Calculated properties

B8 AlAs ([0001] axis strained uniaxially by +1%) was studied in r²SCAN, where its DOS within ~0.2 eV of E_F equals 0.174 states/eV per atom, its ⟨v_F⟩ equals 6.728 10⁵ m/s, its strain energy equals 0.797 meV/atom and its uniaxial normal stress (compression negative) equals 1.151 GPa.
Within OFR2, HfPdRhZn in I-4m2, #119 is found to have a DOS within ~0.2 eV of E_F of 0.310 states/eV per atom and a ⟨v_F⟩ of 6.555 10⁵ m/s.
Within vdW-DF3-opt1, BZr2 in R3m, #160 is found to have a DOS within ~0.2 eV of E_F of 0.821 states/eV per atom.
The (11-20) surface of VTa2NbC4 in R3m (6.2 Å film) was studied in HISS, where its DOS within ~0.2 eV of E_F equals 0.306 states/eV per atom.
MoPt4 in I4/m, #87 was studied in r²SCAN, where its DOS within ~0.2 eV of E_F equals 0.882 states/eV per atom.
AsCdI in P21/m, #11 ((001) plane strained biaxially by -3%) was studied in LDA, where its DOS within ~0.2 eV of E_F equals 0.158 states/eV per atom, its strain energy equals 8.449 meV/atom and its mean in-plane stress σ_∥ (positive = tensile) equals -1.516 GPa.
Ag3Mo4 in Fmmm, #69 was studied in r²SCAN, where its DOS within ~0.2 eV of E_F equals 0.731 states/eV per atom.
NbTi2Mo3 in Amm2 was studied in HISS, where its DOS within ~0.2 eV of E_F equals 0.876 states/eV per atom.
Mg3ScY2 in P4/mmm, #123 was studied in HISS+SOC, where its DOS within ~0.2 eV of E_F equals 0.834 states/eV per atom.
Within PBEsol, TaNbMn2Ni4 in P4/mmm (-0.5% uniaxial strain along [001]) is found to have a DOS within ~0.2 eV of E_F of 0.707 states/eV per atom, a spin polarization P close to the Fermi level of -30.67 %, a largest on-site spin moment of 2.102 μB, a strain energy of 0.311 meV/atom and a uniaxial normal stress (compression negative) of -1.225 GPa.
Within r²SCAN, Ge4LaSr in I-4m2, #119 is found to have a DOS within ~0.2 eV of E_F of 0.337 states/eV per atom, an orientationally averaged unscreened plasma frequency of 3.552 eV, an intraband plasma energy for polarisation parallel to the basal plane of 3.694 eV, a c-axis Drude plasma frequency of 3.249 eV, a direction-averaged ρλ of 24.31 10⁻¹⁶ Ω m² and a resistivity–mean free path product in the basal plane of 23.48 10⁻¹⁶ Ω m².
MnP-type NiSi in Pnma, #62 (strained +3.6% in shear between [001] and [100]) was studied in LDA, where its DOS within ~0.2 eV of E_F equals 0.277 states/eV per atom.